Computed values

TM gives Hg2SeTe in I212121 (remark: doubtful: it includes the strain energy of another functional's geometry) an energy relative to the P-4m2 ordering with 33% unlike pairs of -3.057 meV per atom.